Crystal; Symmetry; Method; Remark; Result
Pa2C2S; P-3m1; r2SCAN; -; total spin moment 0.00 μB per formula unit
GeTa13Mo7Se39; Pm; r2SCAN; -; magnetic moment 0.00 μB per formula unit
Ni2AlO2(BO3); Pbam; r2SCAN+U; -; net magnetic moment 0.00 μB per formula unit
Zn3InBi3; P3m1; r2SCAN+rVV10; -; magnetic moment per formula unit 0.00 μB
SnBrF; Aem2; r2SCAN; -; magnetic moment 0.00 μB/formula unit
MnHg5Se2Te4; P3m1; rMGGAC; not the ground state; net magnetic moment per f.u. 5.00 Bohr magnetons
PbBrF; P4/nmm; r2SCAN+rVV10; -; total magnetic moment 0.00 μB/formula unit
PtPd5Mn2; Pbam; r2SCAN; -; total magnetic moment 9.81 μB per formula unit
WVS4; P-6m2; PBE; another spin order may be lower; magnetic moment 0.81 μB/formula unit
TiCaSrGeO6; Pc; r2SCAN; -; net moment 0.00 μB/formula unit
SrRbAs; P4/nmm; r2SCAN; -; magnetic moment 0.00 μB per formula unit
B8 MgTe; -; r2SCAN+rVV10; -; net moment 0.00 μB/formula unit
Th2Sc2CN3; R-3m; r2SCAN; -; net magnetic moment 0.00 μB per formula unit
GaTi2H; I4/mcm; r2SCAN+rVV10; -; magnetic moment 0.00 μB per formula unit
CrZnO2; Cmmm; AM05; -; total magnetic moment 0.00 μB/formula unit
Co2ZnSn; P4/mmm; PW91; -; net moment 0.45 μB/formula unit